Simulation summary

At the TASK level, Si2C3 (C2/m) (+1% uniaxial strain along [100]) shows a computed smallest direct gap of 1.902 eV. At the r2SCAN meta-GGA level, NiCu₆Au₅ (Cmmm) shows a mean Bader charge (Ni) of 0.12 e, a mean Bader charge (Cu) of 0.30 e and a mean Bader charge (Au) of -0.39 e. At the r2SCAN meta-GGA level, LiTlZnSe₂ (C2/m) shows a volume of 24.1 Å³/atom. According to r2SCAN+U, La₂FeO₅ (Pnma) has an electrons per atom (filled shells, O 2p) of 4.8 and a band centre from the Fermi level (filled shells, O 2p) of -1.92 eV.